We ran r²SCAN+U on Ba5Mn3O12F in P63/m and found that its J_s is 0.064 T. We ran r²SCAN on MoSnO4 in I4_1md, #109 and found that its J_s is 0.33 T and its spin polarisation at the Fermi level is 100 %. We ran r²SCAN on Nb3ZnBa4O12 in Im-3m, #229 and found that its J_s is 0.042 T and its spin polarisation at the Fermi level is 82 %. When MnTiHf in Imma, #74 is calculated with r²SCAN, the J_s is 0.22 T and the spin polarisation at the Fermi level is -41 %. We ran r²SCAN on La3Al2Sn3 in Cmcm and found that its J_s is 0.047 T and its spin polarisation at the Fermi level is -58 %. When Gd3AlCrS7 in P1 is calculated with r²SCAN, the J_s is 0.32 T. When CuFeHfSc in P4mm, #99 is calculated with r²SCAN, the J_s is 0.12 T and the spin polarisation at the Fermi level is -9 %. When Pt8Pd2Fe in C2/m, #12 is calculated with r²SCAN, the J_s is 0.45 T and the spin polarisation at the Fermi level is 0.0 %.